1. CaTm2O4 [Fd-3m]: HSE06 (remark: 4f moments left out) magnetic moment 0.00 Bohr magnetons per atom
2. Ti5AlSn2 [I4/mcm]: r²SCAN magnetic moment 0.00 Bohr magnetons per atom
3. Fe2Ni [P-3m1], biaxially strained by -1% in the (11-20) plane: PBEsol magnetic moment 1.81 Bohr magnetons per atom
4. C19H14ClCuN3O [P-1]: r2SCAN+rVV10 magnetic moment 0.03 Bohr magnetons per atom
5. Pt4NiCu3 [P4/mmm], +3% [100] uniaxial strain, lateral dimensions fixed: r²SCAN magnetic moment 0.24 Bohr magnetons per atom
6. CeScBr5 [P21/m]: r2SCAN+rVV10 magnetic moment 0.29 Bohr magnetons per atom
7. KV2Br6 [P-31m], FM spin arrangement: PBEsol magnetic moment 0.56 Bohr magnetons per atom
8. W2Ir2PtB5 [Imm2]: r²SCAN magnetic moment 0.00 Bohr magnetons per atom